Crystal	Space group	System	Functional	Remark	Result
CdBeS2	I-42d	F on S's site	r²SCAN with HSE06 band edges	further charges may be stable	ZPL position for hole capture by a center of charge -1 2.22 eV; reorganisation energy λ for hole capture by a centre of charge -1 0.54 eV; average phonon energy for hole capture in charge state -1 32 meV; lower bound on the electron–phonon coupling strength (Huang–Rhys S) for hole capture at defect charge -1 16.8; classical hole capture barrier (q = -1) 1.31 eV; photoluminescence peak energy for radiative recombination of a valence-band hole with the defect in charge state -1 1.68 eV
BiInSe$_{3}$	R3m	holes	HSE06 + SOC	-	S at carrier concentration 1e+18 cm⁻³ and T = 300 K 396 uV/K; S at carrier concentration 1e+19 cm⁻³ and T = 300 K 200 uV/K; S at carrier concentration 1e+20 cm⁻³ and T = 300 K 70 uV/K; S at carrier concentration 1e+21 cm⁻³ and T = 300 K 44 uV/K
PSr$_{4}$	Pm$\bar{3}$m	-	r²SCAN+rVV10	-	phosphorus 3p occupation number per atom 5.0; mean energy of the filled phosphorus 3p states measured from the Fermi level -2.27 eV
ZrAgGa2	P4/mmm	at 4.5 GPa	r2SCAN	-	lowest optical-branch frequency at the BZ center (negative for an imaginary mode) 98.44 1/cm